r2SCAN meta-GGA predicts that Ba₃In₄Sn₄ in Immm has a unit cell volume (Z = 2) of 723.8 Å³ and a volume per atom of 32.90 Å³.
DFT-LDA predicts that In₂SnTe in I-42d has a volume of the conventional unit cell of 555.0 Å³ and a number of atoms in the cell of 16.
r2SCAN+rVV10 gives Li₂CaO₂ in P-3m1 a conventional cell volume of 51.65 Å³, a number of formula units Z of 1 and a volume per atom of 10.33 Å³.
MACE-MPA-0 (machine-learned potential) predicts that Zr₂Ni₂GeSi in P4mm has a volume of the conventional unit cell of 94.11 Å³ and a number of formula units Z of 1.
HSE06 hybrid DFT predicts that PdSi2 in I4/mcm has a volume of the conventional unit cell (12 atoms) of 176.8 Å³.
DFT (PBEsol) gives U2NiZnSn2 in P-6m2 a unit cell volume of 115.4 Å³ and a number of atoms in the cell of 6.
r2SCAN meta-GGA predicts that LiAlH4 in Pban has a unit cell volume of 106.2 Å³ and a number of formula units Z of 2.
r2SCAN meta-GGA gives Zr4AgAuC2 in Amm2 a cell volume V (Z = 2) of 267.7 Å³.
MACE-MPA-0 (machine-learned potential) predicts that Mg₂GaAl₂InO₈ in Cm has a volume of the unit cell of 301.1 Å³ and a number of formula units Z of 2.
PET-MAD-S 1.6+D3(BJ) (machine-learned potential) predicts that C3H9ClSi in P21/m has a conventional cell volume of 300.2 Å³ and a number of atoms in the cell of 28.
r2SCAN meta-GGA gives YRuZn in P-6m2 a volume of the conventional unit cell of 57.37 Å³ and a number of atoms in the cell of 3.
DFT (PBEsol) predicts that CaZn3S4 in Amm2 has a volume of the unit cell (Z = 2) of 347.1 Å³.